Computed values

Q: What does SevenNet-l3i5 (machine-learned potential) give for Co9Al2Ge [P-3m1, No. 164]?
A: The volume of the conventional unit cell is 136.9 Å³ and the number of formula units Z is 1.